DFT results

1. chalcopyrite BeSiAs₂ [I-42d], interstitial H: the study of a defect in HSE06 (with r2SCAN+rVV10's lattice and size correction) donor level below the CBM (HSE06) 0.76 eV, acceptor transition level of the defect above the valence band maximum (HSE06) 0.89 eV, deepest defect transition level measured from the nearer of the VBM and CBM (HSE06) 0.76 eV, H⁺ interstitial formation energy at the valence band edge with respect to gas-phase H₂ (HSE06 hybrid functional) 1.35 eV